First-principles data

BiPO4 (Cmcm)
functional: G0W0+BSE
lowest direct exciton binding energy: 0.684 eV
E_opt (first bright exciton): 4.892 eV
BSE refractive index at 589 nm: 2.122

magnetoplumbite-type Fe12O19Sr
functional: r2SCAN+U
K0: 183 GPa

Ga2Hf6Ni (P-62m, no. 189)
functional: r2SCAN
C11: 220 GPa
C12: 84.9 GPa
C13: 85.1 GPa
C33: 209 GPa
C44: 84.2 GPa

As2Pd (C2/c, no. 15), for T = 600 K
functional: r2SCAN
50% quantile of the κL-weighted phonon frequency distribution: 50 cm^-1
90% quantile of the κL-weighted phonon frequency distribution: 136 cm^-1